First-principles data

When Ag4TiTe4 in No. 121 is calculated with r2SCAN+rVV10 and r2SCAN, the highest longitudinal piezoelectric constant e is 0.20 C/m2, the longitudinal d_max is 8.6 pC/N, the maximum piezoelectric strain constant in shear is 19.7 pC/N, the magnitude of dh is 0.0 pC/N, the maximum longitudinal g coefficient is 87.7 mV m/N and the square of the maximum thickness-mode electromechanical coupling factor is 0.7 %. When SrLaPt8B2 in P6/mmm is calculated with r2SCAN, the hyperbolic spectral bandwidth Δ(ħω) is 0.00 eV and the average interband ε₂ between 800 and 2500 nm is 37. When ZnGeTeO6 in P312 is calculated with r2SCAN, the shear modulus is 67 GPa and the Young's modulus (Y) is 175 GPa. We ran r2SCAN on glassy LaTi (remark: a learned potential made the glass; the alloy has partly unmixed) and found that its material density is 5.76 g/cc.